Calculated properties

At the r²SCAN level, YMnSi (space group P4/nmm, tetragonal) shows a calculated band gap E$_g$ of 0.00 eV.